With PBEsol+DMFT at 600 K with a fixed double counting, we obtain for orthorhombic Ni₉Sn (Cmmm) (double counting: fixed, kelvin: 600) a minimum of the magnetic-ion character at the VBM and at the CBM (DMFT, 0 if gapless or if the gap is set by a wide band) of 0.0 %.
Calculations on TiFe4As2 (P42/mnm) (double counting: fixed, kelvin: 600) with PBEsol+DMFT at 600 K with a fixed double counting yield a minimum of the magnetic-ion character at the VBM and at the CBM (DMFT, 0 if gapless or if the gap is set by a wide band) of 0.0 %.
Calculations on tetragonal NiPd₃Zn (I4mm) (u: 6.7, double counting: fixed, kelvin: 600) with PBEsol+DMFT at 600 K with U = 6.7 eV and a fixed double counting yield a minimum of the magnetic-ion character at the VBM and at the CBM (DMFT, 0 if gapless or if the gap is set by a wide band) of 0.0 %.
With PBEsol+DMFT at 600 K with a fixed double counting, we obtain for orthorhombic MnRhRu₂Si₄Sm₂ (C222) (double counting: fixed, kelvin: 600) (remark: 4f levels left out) a minimum of the magnetic-ion character at the VBM and at the CBM (DMFT, 0 if gapless or if the gap is set by a wide band) of 0.0 %.
With PBEsol+DMFT at 1200 K with a fixed double counting, we obtain for FeCo2Be (Fm-3m) (double counting: fixed, kelvin: 1200) a minimum of the magnetic-ion character at the VBM and at the CBM (DMFT, 0 if gapless or if the gap is set by a wide band) of 0.0 %.
With PBEsol+DMFT at 600 K, we obtain for orthorhombic AsLiMn (Fddd) (double counting: following, kelvin: 600) a minimum of the magnetic-ion character at the VBM and at the CBM (DMFT, 0 if gapless or if the gap is set by a wide band) of 22 %.
With PBEsol+DMFT at 600 K, we obtain for orthorhombic MgMnTe₃V (Amm2) (double counting: following, kelvin: 600) a minimum of the magnetic-ion character at the VBM and at the CBM (DMFT, 0 if gapless or if the gap is set by a wide band) of 0.0 %.
Calculations on monoclinic As₂Cs₂OTi₂ (C2/m) (double counting: fixed, kelvin: 600) with PBEsol+DMFT at 600 K with a fixed double counting yield a minimum of the magnetic-ion character at the VBM and at the CBM (DMFT, 0 if gapless or if the gap is set by a wide band) of 0.0 %.